Simulation summary

ZnPt$_7$Ge$_2$ (I4/mmm) by r²SCAN -> K$_0$ 210 GPa
MgSb$_2$O$_4$ (P4$_2$/mbc) by r²SCAN -> K$_0$ 57 GPa
In$_5$Zn$_2$Zr$_4$ (P2/m) by r²SCAN -> K$_0$ 98 GPa
Bi$_4$Ba$_3$O (P2$_1$/c) by r2SCAN+rVV10 -> K$_0$ 29 GPa
Cu$_2$Pd$_3$Sr (P6/mmm) by PET-OMat-S (machine-learned potential) -> K$_0$ 95 GPa
Al$_2$NiPtCo$_2$ (P4mm) by PET-OMat-S (machine-learned potential) -> K$_0$ 177 GPa
Cs3KRb2Au3Cl3 (Cm) by PET-MAD-S 1.6 (machine-learned potential) -> K$_0$ 12 GPa
Ti$_2$LaCaO$_6$ (Pc) by r2SCAN+U -> K$_0$ 180 GPa
In$_2$LaSr$_3$ (Pmc2$_1$) by r²SCAN -> K$_0$ 25 GPa
NiMgP$_2$O$_7$ (Cc) by r2SCAN+U -> K$_0$ 115 GPa
B2 AlRe by r²SCAN -> K$_0$ 240 GPa
SnCaTe$_2$ (Fd$\bar{3}$m) by r2SCAN+rVV10 -> K$_0$ 43 GPa